At the r²SCAN+SOC level, AlGaMgO$_{4}$ (space group P4$_{1}$22, no. 91) shows a spin-splitting energy ΔE (VB) of 0.00 meV and a spin splitting Δ$_{CB}$ of 0.00 meV. At the r²SCAN+SOC level, PtBaS$_{6}$ (space group P$\bar{1}$, no. 2) shows a spin-splitting energy ΔE (VB) of 0.00 meV, a linear-in-k valence-band spin-splitting parameter of 0.00 eV Å, a spin splitting Δ$_{CB}$ of 0.00 meV and a spin-splitting strength α in the conduction band of 0.00 eV Å. At the r²SCAN+SOC level, reedmergnerite (NaSi$_{3}$BO$_{8}$) shows a spin-splitting energy ΔE (VB) of 0.00 meV, a linear-in-k valence-band spin-splitting parameter of 0.00 eV Å, a spin splitting Δ$_{CB}$ of 0.00 meV and a spin-splitting strength α in the conduction band of 0.00 eV Å. At the r²SCAN+SOC level, Ba$_{2}$CN$_{2}$Br$_{2}$ (space group C2/m, no. 12) shows a spin-splitting energy ΔE (VB) of 0.00 meV, a linear-in-k valence-band spin-splitting parameter of 0.00 eV Å, a spin splitting Δ$_{CB}$ of 0.00 meV and a spin-splitting strength α in the conduction band of 0.00 eV Å. At the r²SCAN+SOC level, UPb$_{3}$O$_{6}$ (space group Pnma, no. 62) shows a spin-splitting energy ΔE (VB) of 0.00 meV, a linear-in-k valence-band spin-splitting parameter of 0.00 eV Å, a spin splitting Δ$_{CB}$ of 0.00 meV and a spin-splitting strength α in the conduction band of 0.00 eV Å. At the r²SCAN+SOC level, K₂ZnPd₂O₆ (space group C2/m, monoclinic) shows a spin-splitting energy ΔE (VB) of 0.00 meV, a linear-in-k valence-band spin-splitting parameter of 0.00 eV Å, a spin splitting Δ$_{CB}$ of 0.00 meV and a spin-splitting strength α in the conduction band of 0.00 eV Å. According to r²SCAN+SOC, PdCa$_{6}$O$_{8}$ (space group Fm$\bar{3}$m, no. 225) has a spin-splitting energy ΔE (VB) of 0.00 meV, a linear-in-k valence-band spin-splitting parameter of 0.00 eV Å, a spin splitting Δ$_{CB}$ of 0.00 meV and a spin-splitting strength α in the conduction band of 0.00 eV Å. According to r²SCAN+SOC, AlInS$_{3}$ (space group P6$_{1}$, no. 169) has a spin-splitting energy ΔE (VB) of 5 meV and a spin splitting Δ$_{CB}$ of 0.00 meV. According to r²SCAN+SOC, Ba$_{4}$N$_{2}$IBr (space group R$\bar{3}$m, no. 166) has a spin-splitting energy ΔE (VB) of 0.00 meV, a linear-in-k valence-band spin-splitting parameter of 0.00 eV Å, a spin splitting Δ$_{CB}$ of 0.00 meV and a spin-splitting strength α in the conduction band of 0.00 eV Å. According to r²SCAN+SOC, Cs2RbGe2Cl7 (space group C2/m) has a spin-splitting energy ΔE (VB) of 0.00 meV, a linear-in-k valence-band spin-splitting parameter of 0.00 eV Å, a spin splitting Δ$_{CB}$ of 0.00 meV and a spin-splitting strength α in the conduction band of 0.00 eV Å. At the r²SCAN+SOC level, C14H19NO4S (space group P21) shows a spin-splitting energy ΔE (VB) of 1 meV and a spin splitting Δ$_{CB}$ of 0.00 meV. According to r²SCAN+SOC, KNaSeO3 (space group P-3m1) has a spin-splitting energy ΔE (VB) of 0.00 meV, a linear-in-k valence-band spin-splitting parameter of 0.00 eV Å, a spin splitting Δ$_{CB}$ of 0.00 meV and a spin-splitting strength α in the conduction band of 0.00 eV Å. At the r²SCAN+SOC level, Zn$_{2}$SiTe$_{4}$ (space group I$\bar{4}$2m, no. 121) shows a spin-splitting energy ΔE (VB) of 0.00 meV, a linear-in-k valence-band spin-splitting parameter of 0.10 eV Å, a spin splitting Δ$_{CB}$ of 2 meV and a spin-splitting strength α in the conduction band of 0.09 eV Å. According to r²SCAN+SOC, Al$_{3}$LaBr$_{12}$ (space group P3$_{1}$21, no. 152) has a spin-splitting energy ΔE (VB) of 11 meV, a linear-in-k valence-band spin-splitting parameter of 0.10 eV Å and a spin splitting Δ$_{CB}$ of 0.00 meV. According to r²SCAN+SOC, Ca$_{3}$Te$_{2}$Se (space group P$\bar{3}$m1, no. 164) has a spin-splitting energy ΔE (VB) of 0.00 meV, a linear-in-k valence-band spin-splitting parameter of 0.00 eV Å, a spin splitting Δ$_{CB}$ of 0.00 meV and a spin-splitting strength α in the conduction band of 0.00 eV Å. According to r²SCAN+SOC, beta-bismuth tetratitanate has a spin-splitting energy ΔE (VB) of 0.00 meV, a linear-in-k valence-band spin-splitting parameter of 0.00 eV Å, a spin splitting Δ$_{CB}$ of 0.00 meV and a spin-splitting strength α in the conduction band of 0.00 eV Å. At the r²SCAN+SOC level, SnPb$_{3}$Br$_{8}$ (space group R$\bar{3}$m, no. 166) shows a spin-splitting energy ΔE (VB) of 0.00 meV, a linear-in-k valence-band spin-splitting parameter of 0.00 eV Å, a spin splitting Δ$_{CB}$ of 0.00 meV and a spin-splitting strength α in the conduction band of 0.00 eV Å. At the r²SCAN+SOC level, C21H12ClN3O (space group P-1) shows a spin-splitting energy ΔE (VB) of 0.00 meV, a linear-in-k valence-band spin-splitting parameter of 0.00 eV Å, a spin splitting Δ$_{CB}$ of 0.00 meV and a spin-splitting strength α in the conduction band of 0.00 eV Å. At the r²SCAN+SOC level, YWN3 (space group C2/c) shows a spin-splitting energy ΔE (VB) of 0.00 meV, a linear-in-k valence-band spin-splitting parameter of 0.00 eV Å, a spin splitting Δ$_{CB}$ of 0.00 meV and a spin-splitting strength α in the conduction band of 0.00 eV Å. According to r²SCAN+SOC, Mg4V2O9 (space group P-3c1) has a spin-splitting energy ΔE (VB) of 0.00 meV, a linear-in-k valence-band spin-splitting parameter of 0.00 eV Å, a spin splitting Δ$_{CB}$ of 0.00 meV and a spin-splitting strength α in the conduction band of 0.00 eV Å. According to r²SCAN+SOC, BaSrBr4 (space group R-3m) has a spin-splitting energy ΔE (VB) of 0.00 meV, a linear-in-k valence-band spin-splitting parameter of 0.00 eV Å, a spin splitting Δ$_{CB}$ of 0.00 meV and a spin-splitting strength α in the conduction band of 0.00 eV Å. According to r²SCAN+SOC, Pb5Ge3O11 (space group P-6) has a spin-splitting energy ΔE (VB) of 0.00 meV, a spin splitting Δ$_{CB}$ of 42 meV and a spin-splitting strength α in the conduction band of 0.36 eV Å. At the r²SCAN+SOC level, RbPdPSe4 (space group I4/mcm) shows a spin-splitting energy ΔE (VB) of 0.00 meV, a linear-in-k valence-band spin-splitting parameter of 0.00 eV Å, a spin splitting Δ$_{CB}$ of 0.00 meV and a spin-splitting strength α in the conduction band of 0.00 eV Å. According to r²SCAN+SOC, C$_{13}$H$_{16}$N$_{2}$O$_{2}$ (space group Cc, no. 9) has a spin-splitting energy ΔE (VB) of 0.00 meV and a spin splitting Δ$_{CB}$ of 0.00 meV. At the r²SCAN+SOC level, C$_{8}$H$_{10}$ClNO$_{3}$ (space group P$\bar{1}$, no. 2) shows a spin-splitting energy ΔE (VB) of 0.00 meV, a linear-in-k valence-band spin-splitting parameter of 0.00 eV Å, a spin splitting Δ$_{CB}$ of 0.00 meV and a spin-splitting strength α in the conduction band of 0.00 eV Å. At the r²SCAN+SOC level, TiSrSi$_{2}$O$_{7}$ (space group C2, no. 5) shows a spin-splitting energy ΔE (VB) of 0.00 meV and a spin splitting Δ$_{CB}$ of 0.00 meV. According to r²SCAN+SOC, C$_{14}$H$_{15}$Cl$_{2}$HgN$_{3}$ (space group P$\bar{1}$, no. 2) has a spin-splitting energy ΔE (VB) of 0.00 meV, a linear-in-k valence-band spin-splitting parameter of 0.00 eV Å, a spin splitting Δ$_{CB}$ of 0.00 meV and a spin-splitting strength α in the conduction band of 0.00 eV Å. At the r²SCAN+SOC level, Zn$_{2}$P$_{4}$O$_{12}$·8H$_{2}$O (space group P$\bar{1}$, no. 2) shows a spin-splitting energy ΔE (VB) of 0.00 meV, a linear-in-k valence-band spin-splitting parameter of 0.00 eV Å, a spin splitting Δ$_{CB}$ of 0.00 meV and a spin-splitting strength α in the conduction band of 0.00 eV Å. At the r²SCAN+SOC level, GaInK$_{2}$Br$_{4}$ (space group P2/m, no. 10) shows a spin-splitting energy ΔE (VB) of 0.00 meV, a linear-in-k valence-band spin-splitting parameter of 0.00 eV Å, a spin splitting Δ$_{CB}$ of 0.00 meV and a spin-splitting strength α in the conduction band of 0.00 eV Å. According to r²SCAN+SOC, NaTlAgCl3 (space group P21/m) has a spin-splitting energy ΔE (VB) of 0.00 meV, a linear-in-k valence-band spin-splitting parameter of 0.00 eV Å, a spin splitting Δ$_{CB}$ of 0.00 meV and a spin-splitting strength α in the conduction band of 0.00 eV Å. At the r²SCAN+SOC level, C$_{8}$H$_{20}$I$_{4}$N$_{2}$O$_{2}$Pb (space group C2/c, no. 15) shows a spin-splitting energy ΔE (VB) of 0.00 meV, a linear-in-k valence-band spin-splitting parameter of 0.00 eV Å, a spin splitting Δ$_{CB}$ of 0.00 meV and a spin-splitting strength α in the conduction band of 0.00 eV Å. According to r²SCAN+SOC, CsBe2PH2 (space group Cmcm) has a spin-splitting energy ΔE (VB) of 0.00 meV, a linear-in-k valence-band spin-splitting parameter of 0.00 eV Å, a spin splitting Δ$_{CB}$ of 0.00 meV and a spin-splitting strength α in the conduction band of 0.00 eV Å.